Calculated properties

- Rb2SeO3 (P321): HSE06 calculated energy band gap 5.66 eV
- KNaBaMgI₆ (Cc): r2SCAN calculated energy band gap 4.10 eV
- RbAgCaH₄ (I4mm), in the RbKCaH₄ lattice: evGW0@r2SCAN calculated energy band gap 3.73 eV
- TiCoIn₅ (P4/mmm): r2SCAN calculated energy band gap 0.00 eV
- CuGaCl₄ (I4̄), biaxial ε∥ = -1%, (001) plane: MS2 calculated energy band gap 2.26 eV
- FeZn₂Al₆ (P6̄2m), biaxial ε∥ = +1%, (0001) plane: PBEsol calculated energy band gap 0.00 eV
- BaMnFeF7 (Cc): HSE06 calculated energy band gap 3.07 eV
- PdAuAgSn₂ (P3m1): OFR2 calculated energy band gap 0.00 eV
- Ca₆Se₅ (C2/m): HSE06 calculated energy band gap 0.89 eV
- CrTiF₆ (I4/mmm): r2SCAN+U calculated energy band gap 0.48 eV
- Tl₅AgI₆ (C2/m): r2SCAN+rVV10 calculated energy band gap 2.35 eV
- Cs₂ZrBr₅Cl (Cm): HSE06 calculated energy band gap 3.98 eV
- Sn₂Ge₂Se₃Te (Pm), ε_[010] = +3%, uniaxial: DD-RSH-CAM calculated energy band gap 0.92 eV
- InGa₇N₈ (Cm): HSE06 calculated energy band gap 2.69 eV
- Ba₃SnN (Imma): r2SCAN calculated energy band gap 0.00 eV
- Ag2BiCuAl4O12 (Pmmm): HSE06 calculated energy band gap 1.96 eV